{"compound": "CoO", "space_group": "P42/mmc", "method": "DFT (PBEsol)", "magnetic moment [μB/formula unit]": 0.49}